DFT results

We ran r2SCAN+rVV10 on the barium bismuth aluminum oxide Ba₃BiAlO₃ (P2₁/m, #11) and found that its unit-cell volume (Z = 2) is 408.3 Å³.